Task: estimate the GGA-PBEsol result for Ba₄AsCl₅ [Immm] (remark: doubtful).
Answer: orientationally averaged effective hole mass (harmonic average) 0.749 m_0